First-principles data

Formula & Functional & Result \\
\hline
WS2 doped to 10^20.5 cm⁻³ with niobium and grown at 1100 °C with the anion chemical potential a fraction 0.65 of the way from the anion-poor to the anion-rich limit & our DFT code (r2SCAN) & log10 of the holes per cm³ 20.50; supersaturation -0.209 eV \\
4H-SiC with aluminum doping of 10^19.95 cm⁻³ for a growth temperature of 1900 °C and an anion share of 1 & VASP (PBEsol with hybrid band edges) & log10 of the holes per cm³ 17.51; acceptor level 0.354 eV; supersaturation -0.0111 eV \\
GaSe, doped with 10^18 cm⁻³ Zn, grown at 800 °C with anion share 1 & VASP (PBEsol with hybrid band edges) & log10 of the holes per cm³ 15.80; acceptor level 0.239 eV; log10 of the solubility per cm³ 17.69; supersaturation 0.117 eV \\
ZnTe doped to 10^19.4 cm⁻³ with lithium and grown at 300 °C with the anion chemical potential a fraction 1 of the way from the anion-poor to the anion-rich limit & our DFT code (r2SCAN) & log10 of the holes per cm³ 19.40; log10 of the compensating charge per cm³ 14.91; supersaturation 0.0144 eV \\
SnS doped to 10^20.35 cm⁻³ with sodium and grown at 670 °C with the anion chemical potential a fraction 1 of the way from the anion-poor to the anion-rich limit & VASP (PBEsol with hybrid band edges) & log10 of the holes per cm³ 20.35; acceptor level 0.00140 eV; log10 of the compensating charge per cm³ 16.49; supersaturation -0.0855 eV \\